Si2BAs (I-42d), (001) surface, ending in half a plane of BAs over 2 Si, from the bulk band edges / HSE06 / E_vac − E_VBM: 5.2 eV
MgMo2O7 (11-2) (P21/c, #14), top layer O (out of 3 O), then O (out of MoO2), half a layer of O, O, MoO (out of MoO2), MoO, 2 O (out of 3 O) and MgO, from the bulk band edges / r²SCAN / E_vac − E_VBM: 9.2 eV
ordered Ba0.25Sr0.75S (111) (P4/mmm, #123), top layer BaS, then SrS, from the bulk band edges / r2SCAN+rVV10 / E_vac − E_VBM: 4.7 eV
Ba5Bi2O2 (C2/m), (010) surface, 8.3 Å film / r²SCAN / E_vac − E_VBM: 2.3 eV